DFT (PBEsol) gives Cd2BeS2Te (I-4m2) (remark: doubtful) an εs of 11.8.
DFT (r2SCAN) gives Sr3Ga2O6 (I4/mmm) an εs of 15.3.
hybrid DFT (HSE06) predicts that orthorhombic calcium hafnate has an εs of 29.4.
DFT (r2SCAN) gives FrInO2 (I-42d) (uniaxially strained by -2% along [100]) an εs of 12.3.
DFT (r2SCAN) gives La3Y5O12 (P1) an εs of 14.8.
hybrid DFT (HSE06) predicts that GdLuGaAlO6 (P2_1) has an εs of 18.1.
r2SCAN+U and HSE06 gives NaVSe2 (R-3m) an εs of 16.6.
r2SCAN+U and HSE06 gives Mg2MnO4 (P4_122) an εs of 9.3.
r2SCAN+U and HSE06 gives VP2O7 (P2_1) an εs of 10.9.
DFT (r2SCAN) predicts that BaSbO2Cl (Cmcm) has an εs of 10.4.
r2SCAN and r2SCAN+rVV10 predicts that ZrGeF6 (P2/c) has an εs of 37.7.
r2SCAN+D4 gives Sr2OI2 (Ibam) ((100) in-plane biaxial strain of -1%) an εs of 9.5.
DFT (r2SCAN) gives SrAgP (P63/mmc) an εs of 21.4.
DFT (r2SCAN) gives La2PdO2 (I4/mmm) an εs of 38.5.
DFT (r2SCAN) gives Sr2PtH4 (I4/mmm) an εs of 14.4.
DFT (r2SCAN) gives BaCu3InS4 (Ama2) an εs of 13.2.